Simulation summary

| formula | space group | functional | formation energy [eV per atom] |
|---|---|---|---|
| Cu₂Tl₂TeO₆ | C2/m | r²SCAN | -0.9 |
| Sr2Bi2O5 | Pnma | B3LYP | -2.1 |
| Bi6O8S | R-3 | LDA | -1.1 |
| AlCuTa | Amm2 | r²SCAN | -0.3 |
| Zn₃TeS₂ | Cc | HSE06 | -0.8 |
| copper palladium nitride | Pm3̄m | r²SCAN | 0.0 |
| LuIr2 | Fd-3m | BEEF-vdW | -0.8 |
| AlZn₃La₄ | R3̄m | r²SCAN | -0.3 |